DFT results

Formula	Symmetry	Method	Plasma energy ħω_p [eV]	vF,rms [×10⁵ m/s]	ρ0λ product [×10⁻¹⁶ Ω m²]	Smallest intraband plasma frequency [eV]	Drude plasma energy (maximum over directions) [eV]	Best-axis ρλ [×10⁻¹⁶ Ω m²]
Fe₃PtAs₈	P2/m, No. 10	DFT (r2SCAN)	2.40	4.50	40.5	1.31	3.65	18.5
La₂MgAg₃In₄	P4̄m2, No. 115	DFT (r2SCAN)	4.35	5.55	15.8	3.47	4.72	13.6
La₃Mg₂Pd₄	C2/m, No. 12	DFT (r2SCAN)	3.09	3.73	21.1	2.84	3.36	17.5
Mg₆Ag₅Ge	P2/m, No. 10	DFT (r2SCAN)	5.94	9.00	13.3	5.40	6.77	10.5
Pr2Mn3Cu9As7	P-6	DFT (r2SCAN)	1.13	3.08	124	0.88	1.51	69.4
Th₄P₃N₂	C2/m, No. 12	DFT (r2SCAN)	2.16	3.55	39.9	1.32	2.94	23.3
SrPdAgSb₂	I4̄m2, No. 119	r2SCAN+rVV10	4.16	8.02	23.3	4.14	4.17	22.6
1T-VSe₂	-	r2SCAN+rVV10	1.63	2.11	61.1	0.47	1.97	43.9
SrOs₂O₈	C2/m, No. 12	r2SCAN+rVV10	0.96	1.11	61.2	0.86	1.04	52.5
Y₃Cu₂Ga₄	C2/m, No. 12	DFT (r2SCAN)	3.57	4.86	20.0	3.18	4.12	15.1
Ba₂Pt₄Sn₃As	P4̄m2, No. 115	DFT (r2SCAN)	3.94	5.31	18.0	2.04	4.60	12.8
Sc₄SbPSe₂	P2/m, No. 10	DFT (r2SCAN)	3.77	5.02	18.3	3.20	4.04	15.8
TiRhPdIn	I4̄m2, No. 119	DFT (r2SCAN)	1.66	2.72	53.0	1.43	2.03	36.7
La₆MgSi₂	Immm, No. 71	DFT (r2SCAN)	1.51	1.90	45.7	1.32	1.78	36.5
LaPd₉Sn₂	P4/mmm, No. 123	DFT (r2SCAN)	2.80	5.15	33.5	2.34	3.00	30.0
Nb₈Mo	I4/mmm, No. 139	DFT (r2SCAN)	7.20	5.27	5.42	6.74	8.03	4.29